Simulation summary

| compound | symmetry | system | theory | remark | result | experimental value |
|---|---|---|---|---|---|---|
| FeCu4Se4 | I-42m | - | r²SCAN | metallic, and in good metals electrons carry most of the heat | bulk-to-shear modulus ratio 2.67; longitudinal sound velocity 4.19 km/s; shear sound velocity 2.09 km/s; mean acoustic wave velocity 2.35 km/s; Debye temperature θD 261 K; lower limit of lattice thermal conductivity 0.65 W/(m K) | - |
| Ta2V4C3As3 | C2/c | - | r²SCAN | - | magnitude of ms(V) with SOC 0.51 μ_B | - |
| Mg2Ni3Sn3 | P63/mcm | - | r²SCAN | - | interband part of Im ε(ω) at a photon energy of 0.5 eV 76; interband part of Im ε(ω) at a photon energy of 0.75 eV 50; interband part of Im ε(ω) at a photon energy of 1 eV 39; interband part of Im ε(ω) at a photon energy of 1.25 eV 23; interband part of Im ε(ω) at a photon energy of 1.5 eV 18; interband part of Im ε(ω) at a photon energy of 2 eV 26 | - |
| Co0.59Fe0.28Y0.13 metallic glass | - | - | r²SCAN | a learned potential made the glass | density ρ 7.54 g/cm3 | - |
| Ga16Rh3 | Ccce | - | r²SCAN | - | n(Rh 4d) per atom summed over filled states 8.3; centroid of the occupied Rh 4d PDOS (EF = 0) -3.39 eV; n(Ga 4s) per atom summed over filled states 1.1; centroid of the occupied Ga 4s PDOS (EF = 0) -6.46 eV; n(Ga 4p) per atom summed over filled states 1.9; centroid of the occupied Ga 4p PDOS (EF = 0) -4.22 eV | - |
| Bi2AgLiSe4 | P2/m | neutral Ag-on-Li antisite defect (Ag_Li), 32-atom cell, μi = μi(pure element) | MACE-MPA-0+D3(BJ) (machine-learned potential) | - | formation enthalpy 1.82 eV | - |
| La3Ir2Zn3 | Cmcm | - | r²SCAN | - | La 5d contribution to N(EF) in states per eV per La atom 0.98; La 4f contribution to N(EF) in states per eV per La atom 0.11; Ir 5d contribution to N(EF) in states per eV per Ir atom 0.35; Zn 3d contribution to N(EF) in states per eV per Zn atom 0.012 | - |
| Nb2CAs MAX phase | P63/mmc | - | LDA | - | longitudinal acoustic velocity (vL) 7.07 km/s; transverse acoustic velocity 4.03 km/s; Debye temperature θD 551 K | Debye temperature 520 K (211 MAX phase, calorimetric) |
| HgTl2Cl3F | Immm | - | r²SCAN + SOC | - | valence-band spin-splitting energy 0.00 meV; valence-band spin-splitting constant 0.00 eV Å; conduction-electron spin splitting 0.00 meV; k-linear conduction-band spin-splitting coefficient 0.00 eV Å | - |
| MgLi2SiS4 | Pmn2_1 | - | HSE | - | calculated band gap Eg 4.50 eV | - |
| Mo6SbS8 | R-3 | - | r²SCAN | - | lightness (L*) 72; color coordinate a* -2; CIELAB yellow-blue coordinate b* -3; chroma C* 4 | - |
| InCa4Ge3 | Pmm2 | - | r²SCAN | - | interband ε2 averaged over 800–2500 nm 8.5 | - |
| silver metavanadate (AgVO3) | P2_1/m | - | r²SCAN | - | effective mass of holes in the a direction 1.4 mₑ; m*h,b 2.0 mₑ; out-of-plane hole effective mass (⊥ ab) 47 mₑ | - |
| Rh2KO4 | Pm | - | r²SCAN | - | spin polarization P at the Fermi energy 0.0 % | - |
| WCrO4 | Pc | - | r²SCAN+U | - | magnetization 0.73 T | - |
| Tl3BS3 | P2_1/m | S-on-Tl antisite defect (S_Tl), defect at 4f (0.28, 0.55, 0.67), synthesis conditions under which it forms most readily | r²SCAN with HSE06 band edges | further charges may be stable | formation energy for EF in the middle of the band gap 1.09 eV | - |